Computed values

Bi2SbAsSe2Te4 (space group Pm) by r²SCAN+D3(BJ) => conventional cell volume 309.7 Å³, number of atoms in the cell 10
ZnGePAs (space group Cc) by HSE06 hybrid DFT => conventional cell volume (16 atoms) 341.4 Å³